Q: What does r2SCAN+rVV10 give for Ti₃Bi (space group Pm3̄n)?
A: The unit cell volume is 146.8 Å³ and the number of atoms in the cell is 8.

Q: What does rev-vdW-DF2 give for NbTi₂Te₆ (space group C2/m)?
A: The cell volume V is 491.4 Å³, the number of atoms in the cell is 18 and the volume per atom is 27.30 Å³.

Q: What does PET-OMat-S (machine-learned potential) give for Sn₄Zr₄CN (space group C2/m)?
A: The conventional cell volume (20 atoms) is 393.4 Å³ and the volume per atom is 19.67 Å³.

Task: estimate the r2SCAN result for KPt4Si3 (space group P4/mmm).
Answer: unit cell volume (8 atoms) 136.0 Å³

Task: estimate the PBE result for WRuO₄ (space group Cmmm).
Answer: cell volume V (Z = 2) 133.3 Å³ and volume per atom 11.11 Å³

Q: What does r2SCAN+U give for Ni₂PaRuO₈ (space group Cmmm)?
A: The unit cell volume (Z = 2) is 273.1 Å³.

Task: estimate the r2SCAN result for barium orthogermanate (space group I4/mmm).
Answer: volume of the unit cell 208.0 Å³ and number of atoms in the cell 14

Q: What does r2SCAN give for Al₃As₂Sb (space group P3m1)?
A: The unit cell volume is 150.0 Å³ and the number of formula units Z is 1.

Q: What does r2SCAN give for SnGeTe₃ (space group P2₁/c)?
A: The volume of the conventional unit cell is 702.4 Å³ and the number of formula units Z is 4.

Task: estimate the r2SCAN result for BeMoO4 (space group I-4).
Answer: unit cell volume 228.4 Å³, number of atoms in the cell 12 and volume per atom 19.03 Å³

Task: estimate the SOGGA result for YPt₂Al₃ (space group P6/mmm).
Answer: volume of the conventional unit cell 102.5 Å³ and number of atoms in the cell 6

Q: What does TM give for Sn₃SiGe₄ (space group Amm2)?
A: The conventional cell volume is 420.4 Å³ and the number of formula units Z is 2.

Q: What does MS2 give for Cu3Au-type TiIr₃?
A: The volume of the conventional unit cell is 56.23 Å³ and the number of atoms in the cell is 4.

Q: What does SevenNet-0 (machine-learned potential) give for TaCrB₄ (space group P6/mmm)?
A: The unit cell volume is 50.69 Å³ and the number of atoms in the cell is 6.

Q: What does PET-OMat-S (machine-learned potential) give for CrTi₂ZrN₄ (space group P2/m)?
A: The unit cell volume is 80.72 Å³ and the number of atoms in the cell is 8.

Q: What does r2SCAN give for HgP2H4 (space group Cc)?
A: The volume of the unit cell is 517.7 Å³ and the number of atoms in the cell is 28.

Q: What does optB88-vdW give for HfTi₂N₃ (space group I4/mmm)?
A: The unit-cell volume (Z = 2) is 125.0 Å³.

Q: What does PBEsol give for In₆AsSb₅ (space group Amm2)?
A: The unit cell volume is 632.6 Å³, the number of atoms in the cell is 24 and the volume per atom is 26.36 Å³.

Q: What does MACE-MPA-0 (machine-learned potential) give for MoSi2-type Au₂Al?
A: The volume of the unit cell is 101.6 Å³, the number of formula units Z is 2 and the volume per atom is 16.93 Å³.

Task: estimate the N12 result for BaWPO6 (space group P312).
Answer: unit cell volume (Z = 1) 121.6 Å³

Q: What does SevenNet-0 (machine-learned potential) give for B₂CSe (space group I4̄2d)?
A: The cell volume V is 159.0 Å³, the number of atoms in the cell is 16 and the volume per atom is 9.936 Å³.

Task: estimate the HSE06 result for BiRhTe (space group P2₁3).
Answer: unit cell volume 277.0 Å³ and number of formula units Z 4

Task: estimate the r2SCAN+D3(BJ) result for In₂Ga₂Se₃Te (space group Cm).
Answer: unit cell volume 455.7 Å³ and number of atoms in the cell 16

Q: What does r2SCAN give for strontium iodide (space group Pnma)?
A: The unit cell volume is 526.8 Å³, the number of formula units Z is 4 and the volume per atom is 43.90 Å³.